First-principles data

C on Bi's site in Sr3BiN (Pm-3m) was studied in r²SCAN+rVV10 with HSE06 band edges, where its no-phonon line energy for electron trapping by the defect in charge state 0 equals 0.47 eV, its reorganization energy for electron capture by the q = 0 defect equals 0.38 eV, its average phonon energy ⟨ħω⟩ for electron trapping at a defect of charge 0 equals 27 meV, its lower bound on the HR factor for electron capture at charge 0 equals 14.2 and its classical barrier height E$_b$ for radiationless electron capture at defect charge 0 equals 0.01 eV.

Within DD-RSH-CAM, Ti-site Rh (Rh$_{\mathrm{Ti}}$) in rutile TiO$_2$ (P4$_2$/mnm, No. 136) (remark: further charges may be stable) is found to have a no-phonon line energy for electron trapping by the defect in charge state 0 of 2.72 eV, a reorganization energy for electron capture by the q = 0 defect of 0.76 eV, an average phonon energy ⟨ħω⟩ for electron trapping at a defect of charge 0 of 87 meV, a lower bound on the HR factor for electron capture at charge 0 of 8.7, a classical barrier height E$_b$ for radiationless electron capture at defect charge 0 of 1.27 eV and a photoluminescence peak energy for radiative recombination of a conduction-band electron with the defect in charge state 0 of 1.96 eV.